DFT (r2SCAN) predicts that H₈La₄Rh (space group Pm3̄m) has a K0 of 67 GPa. MACE-MPA-0 (machine-learned potential) gives Al₅Fe₄Ni (space group P4/mmm) a K0 of 153 GPa. DFT (r2SCAN) predicts that AlCa₂Sr (space group P4/mmm) has a K0 of 22 GPa. DFT (r2SCAN) predicts that Ag₄Mg₃Sc (space group P4/mmm) has a K0 of 74 GPa. r2SCAN+U predicts that KMnO₂ (space group P2₁/m) has a K0 of 66 GPa. DFT (PBEsol) predicts that GaLaMgPd₂ (space group I4̄m2) has a K0 of 91 GPa. r2SCAN+U gives F₄FeLi₂ (space group Fdd2) a K0 of 71 GPa. r2SCAN+rVV10 predicts that C16H20CuN14 (space group P-1) has a K0 of 20 GPa. DFT (PBEsol) predicts that α-YSF (space group P4/nmm) has a K0 of 115 GPa. DFT (PBEsol) gives AgInTiZr (space group P4mm) a K0 of 114 GPa. MACE-MPA-0 (machine-learned potential) gives K2ZrTaS6 (space group Fm-3m) a K0 of 57 GPa. r2SCAN+U predicts that Ba₃Cr₂MoO₉ (space group P6₃/mmc) has a K0 of 140 GPa.